crystal  space group  system  functional  remark  result
Ti₂Ga/InP(001)  -  -  r2SCAN with HSE06 band edges  this method failed its lab check  Schottky barrier Φ_n 0.31 eV; Schottky barrier Φ_p 1.03 eV
Bi₃AlS₆  Cmc2₁  -  r2SCAN+rVV10  -  mean Bi Bader volume 21.8 Å3; mean Al Bader volume 5.4 Å3; mean S Bader volume 28.8 Å3
LuYMg6  P4/mmm  on the lattice of LuYIn6  DFT-r2SCAN  doubtful  electronic density of states near the Fermi level (within about 0.2 eV) 0.785 states/eV per atom
In2GeTe4  I-42m  -  r2SCAN with spin–orbit coupling  The undoped crystal's own electrons and holes change the coefficient by 10 μV/K or more up to 10¹⁹ per cm³ at 300 K, up to 10²⁰ at 600 K and up to 10²⁰ at 900 K, and the second set's often at heavier doping and lower temperature too. Those values, of which some even have their sign reversed, hang on the gap, and on giving electrons and holes the same relaxation time. r2SCAN usually makes a gap too narrow. HSE06 gives these bands a gap of 0.29 eV  intrinsic σ/τ at 300 K 1.0 ×10¹⁸ per Ω m s; intrinsic σ/τ at 600 K 4.5 ×10¹⁸ per Ω m s; intrinsic σ/τ at 900 K 9.4 ×10¹⁸ per Ω m s
Cs₃Ac₂US₆  C2/m  -  r2SCAN+rVV10  -  n-type DOS effective mass 1.2 mₑ; effective density of states in the conduction band at 300 K 3.1e+19 cm⁻³; separation between the lowest conduction band and the next one of the same spin 0.00 eV; m_h 39 mₑ; density of states effective mass of holes 13 mₑ; effective DOS N_v (T = 300 K) 1.2e+21 cm⁻³
Re(0001) deposited on Ta₂O₅(110) (B-type pentoxide type)  -  -  r2SCAN+rVV10  this method failed a lab check: a work of adhesion's change between two substrates  work of interfacial separation per unit area 1.50 J/m²; work of adhesion W_ad (at most 2γ_metal) 1.50 J/m²; Young–Dupré contact angle 122 degrees
Rb₂CdSnBr₆  R3̄  -  r2SCAN with spin–orbit coupling  -  spin splitting of the valence band 0.00 meV; linear-in-k valence-band spin-splitting parameter 0.00 eV Å; CB spin splitting 0.00 meV; k-linear conduction-band spin-splitting coefficient 0.00 eV Å
Fe₂BiO  I4₁/amd  -  r2SCAN, for the best-conducting or the mean polarisation  above a zero of ε1 at 0.74 eV that is too damped to count  lowest plasmon energy (best-conducting or mean polarization) 13.07 eV